crystal	symmetry	theory	result
GaMg2Ge	No. 160	DFT-PBEsol	volume of the conventional unit cell (hexagonal axes) 251.8 Å³; number of atoms in the cell 12; volume per atom 20.98 Å³
Ruddlesden-Popper strontium orthotitanate	-	CHGNet 0.3.0 (machine-learned potential)	volume of the conventional unit cell 195.7 Å³; number of formula units Z 2